Computed values

1. hexagonal RbAgSe (space group P6_3/mmc): DFT-PBE crystallographic density Dx 4.86 g/cm3, energy relative to competing phases -37 meV atom⁻¹, cohesive energy per atom 2.67 eV/atom
2. KGdPd6 (space group P4/mmm): DFT-r2SCAN crystallographic density Dx 9.73 g/cm3, cohesive energy per atom 3.98 eV/atom, total density of states (TDOS) at EF 0.65 per eV per atom
3. trigonal Li2HfN2 (space group P-3m1): DFT-r2SCAN crystallographic density Dx 7.41 g/cm3, energy relative to competing phases -111 meV atom⁻¹, cohesive energy per atom 5.18 eV/atom
4. tetragonal Zr5NiSb9 (space group P4/n): DFT-r2SCAN crystallographic density Dx 7.72 g/cm3, energy relative to competing phases 28 meV atom⁻¹, cohesive energy per atom 4.37 eV/atom, total density of states (TDOS) at EF 0.39 per eV per atom
5. hexagonal DyMgCu (space group P-62m): DFT-r2SCAN crystallographic density Dx 6.60 g/cm3, energy relative to competing phases 0 meV atom⁻¹, total density of states (TDOS) at EF 0.73 per eV per atom
6. tetragonal Ba2FeTaO6 (space group P4/mmm): r2SCAN+U crystallographic density Dx 7.23 g/cm3, energy relative to competing phases 41 meV atom⁻¹
7. BaSr2Cu6Al3 (space group P-3m1): DFT-r2SCAN crystallographic density Dx 4.93 g/cm3, energy relative to competing phases -5 meV atom⁻¹, cohesive energy per atom 3.57 eV/atom, total density of states (TDOS) at EF 0.45 per eV per atom
8. AuBe2 (space group Fd-3m): DFT-r2SCAN crystallographic density Dx 10.86 g/cm3, energy relative to competing phases 9 meV atom⁻¹, cohesive energy per atom 3.79 eV/atom, total density of states (TDOS) at EF 0.12 per eV per atom